B$_6$P$_2$AsSb$_3$ (space group P3m1), -0.8% biaxial strain parallel to (10$\bar{1}$0); PET-MAD-S 1.6 (machine-learned potential); atomic volume 15.0 Å³ per atom